formula  symmetry  method  wavenumber of the lowest-lying optical phonon at the Brillouin zone centre (negative if imaginary) [cm⁻¹]
MnRu3Ge4 (manganese ruthenium germanide)  R3  PET-OMat-S (machine-learned potential)  106.1